Simulation summary

| crystal | space group | method | result | experiment |
|---|---|---|---|---|
| Li4AlRh3O8 | R-3m | DFT-r2SCAN | electron density of states mass 2.7 m_e; effective density of conduction states at 300 K 1.1e+20 per cm³; distance to the next conduction band 0.22 eV; hole mass 3.2 m_e; hole density of states mass 6.8 m_e; effective density of valence states at 300 K 4.4e+20 per cm³ | - |
| Li2HgGeSe4 | I-42m | r2SCAN+rVV10 | electron density of states mass 0.17 m_e; effective density of conduction states at 300 K 1.7e+18 per cm³; distance to the next conduction band 1.83 eV; hole mass 0.97 m_e; hole density of states mass 2.5 m_e; effective density of valence states at 300 K 1e+20 per cm³ | - |
| C₃H₈ON₂ | P2₁2₁2, no. 18 | r2SCAN+rVV10 | electron density of states mass 1.1 m_e; effective density of conduction states at 300 K 3e+19 per cm³; distance to the next conduction band 0.58 eV; hole mass 6.8 m_e; hole density of states mass 10 m_e; effective density of valence states at 300 K 8.1e+20 per cm³ | - |
| MgZrNi2Sb2 | I-42d | DFT-r2SCAN | electron density of states mass 1.8 m_e; effective density of conduction states at 300 K 6e+19 per cm³; distance to the next conduction band 0.00 eV; hole mass 0.44 m_e; hole density of states mass 0.40 m_e; effective density of valence states at 300 K 6.4e+18 per cm³ | - |
| Pb3UO6 | Pnma | DFT-r2SCAN | electron density of states mass 6.0 m_e; effective density of conduction states at 300 K 3.7e+20 per cm³; distance to the next conduction band 0.00 eV; hole mass 2.0 m_e; hole density of states mass 2.5 m_e; effective density of valence states at 300 K 1e+20 per cm³ | - |
| anatase TiO₂ | - | DFT-r2SCAN | electron density of states mass 0.94 m_e; effective density of conduction states at 300 K 2.3e+19 per cm³; distance to the next conduction band 0.50 eV; hole mass 1.7 m_e; hole density of states mass 4.2 m_e; effective density of valence states at 300 K 2.2e+20 per cm³ | hole mass 0.8 m_e (anatase, 298 K) |
| Rb2U3O8(IO3)4 | P-1 | DFT-r2SCAN | electron density of states mass 21 m_e; effective density of conduction states at 300 K 2.5e+21 per cm³; distance to the next conduction band 0.00 eV; hole mass 43 m_e; hole density of states mass 15 m_e; effective density of valence states at 300 K 1.5e+21 per cm³ | - |
| Ag₅Tl₂F₁₂ | P1̄, no. 2 | DFT-r2SCAN | electron density of states mass 0.60 m_e; effective density of conduction states at 300 K 1.2e+19 per cm³; distance to the next conduction band of its spin 0.24 eV; hole mass 31 m_e; hole density of states mass 22 m_e; effective density of valence states at 300 K 2.6e+21 per cm³ | - |
| Ti2SnTaO8 | Cmmm | r2SCAN+U | electron density of states mass 20 m_e; effective density of conduction states at 300 K 2.2e+21 per cm³; distance to the next conduction band of its spin 0.00 eV; hole mass 6.4 m_e; hole density of states mass 11 m_e; effective density of valence states at 300 K 9.3e+20 per cm³ | - |
| AlCuGeS₄ | I4̄, no. 82 | DFT-r2SCAN | electron density of states mass 0.87 m_e; effective density of conduction states at 300 K 2e+19 per cm³; distance to the next conduction band 0.85 eV; hole mass 2.5 m_e; hole density of states mass 8.6 m_e; effective density of valence states at 300 K 6.3e+20 per cm³ | - |
| ZrSe₃O₉ | Cc, no. 9 | DFT-r2SCAN | electron density of states mass 2.9 m_e; effective density of conduction states at 300 K 1.2e+20 per cm³; distance to the next conduction band 0.20 eV; hole mass 6.2 m_e; hole density of states mass 8.5 m_e; effective density of valence states at 300 K 6.3e+20 per cm³ | - |
| PaAlCaO₅ | C2/c, no. 15 | DFT-r2SCAN | electron density of states mass 27 m_e; effective density of conduction states at 300 K 3.6e+21 per cm³; distance to the next conduction band 0.00 eV; hole mass 3.1 m_e; hole density of states mass 7.0 m_e; effective density of valence states at 300 K 4.7e+20 per cm³ | - |
| C₁₁H₁₁NO₂ | P2₁, no. 4 | r2SCAN+rVV10 | electron density of states mass 16 m_e; effective density of conduction states at 300 K 1.7e+21 per cm³; distance to the next conduction band 0.00 eV; hole mass 2.6 m_e; hole density of states mass 5.2 m_e; effective density of valence states at 300 K 3e+20 per cm³ | - |
| Ta₂PbLi₂O₇ | I4/mmm, no. 139 | DFT-r2SCAN | electron density of states mass 1.9 m_e; effective density of conduction states at 300 K 6.4e+19 per cm³; distance to the next conduction band 0.01 eV; hole mass 1.1 m_e; hole density of states mass 3.5 m_e; effective density of valence states at 300 K 1.6e+20 per cm³ | - |
| In₂SiF₈ | C2/m, no. 12 | r2SCAN+rVV10 | electron density of states mass 1.8 m_e; effective density of conduction states at 300 K 6.3e+19 per cm³; distance to the next conduction band 4.11 eV; hole mass 1.9 m_e; hole density of states mass 4.9 m_e; effective density of valence states at 300 K 2.7e+20 per cm³ | - |
| CrCdTlF₆ | Imma, no. 74 | r2SCAN+U | electron density of states mass 6.3 m_e; effective density of conduction states at 300 K 4e+20 per cm³; distance to the next conduction band of its spin 0.35 eV; hole mass 7.1 m_e; hole density of states mass 7.9 m_e; effective density of valence states at 300 K 5.6e+20 per cm³ | - |
| YAgPuS4 | Imma | r2SCAN+rVV10 | electron density of states mass 11 m_e; effective density of conduction states at 300 K 9.2e+20 per cm³; distance to the next conduction band of its spin 0.00 eV; hole mass 1.8 m_e; hole density of states mass 2.3 m_e; effective density of valence states at 300 K 8.8e+19 per cm³ | - |
| rock-salt NaF | - | DFT-r2SCAN | electron density of states mass 0.57 m_e; effective density of conduction states at 300 K 1.1e+19 per cm³; hole mass 6.6 m_e; hole density of states mass 13 m_e; effective density of valence states at 300 K 1.1e+21 per cm³; distance to the next valence band 0.00 eV | - |
| LiEr₂S₂O₈F₃ | Pbcn, no. 60 | DFT-r2SCAN | electron density of states mass 1.5 m_e; effective density of conduction states at 300 K 4.7e+19 per cm³; distance to the next conduction band 0.11 eV; hole mass 19 m_e; hole density of states mass 24 m_e; effective density of valence states at 300 K 2.9e+21 per cm³ | - |
| Ba2Ti3Ta4O18 | P21/c | DFT-r2SCAN | electron density of states mass 1.7 m_e; effective density of conduction states at 300 K 5.8e+19 per cm³; distance to the next conduction band 0.08 eV; hole mass 11 m_e; hole density of states mass 11 m_e; effective density of valence states at 300 K 9.7e+20 per cm³ | - |
| SrEuMgWO6 | F-43m | DFT-r2SCAN | electron density of states mass 5.2 m_e; effective density of conduction states at 300 K 3e+20 per cm³; distance to the next conduction band of its spin 0.00 eV; distance to the conduction bottom of the other spin 0.01 eV; hole mass 18 m_e; hole density of states mass 25 m_e | - |
| PuPdCd₂O₆ | C2/m, no. 12 | DFT-r2SCAN | electron density of states mass 4.7 m_e; effective density of conduction states at 300 K 2.6e+20 per cm³; distance to the next conduction band of its spin 0.08 eV; hole mass 3.5 m_e; hole density of states mass 7.1 m_e; effective density of valence states at 300 K 4.7e+20 per cm³ | - |
| RhPb₂F₈ | P1̄, no. 2 | DFT-r2SCAN | electron density of states mass 7.1 m_e; effective density of conduction states at 300 K 4.7e+20 per cm³; distance to the next conduction band of its spin 1.66 eV; distance to the conduction bottom of the other spin 1.38 eV; hole mass 2.4 m_e; hole density of states mass 1.6 m_e | - |
| OsSb2 | Pnnm | DFT-r2SCAN | electron density of states mass 1.2 m_e; effective density of conduction states at 300 K 3.4e+19 per cm³; distance to the next conduction band 0.56 eV; hole mass 0.52 m_e; hole density of states mass 0.85 m_e; effective density of valence states at 300 K 2e+19 per cm³ | - |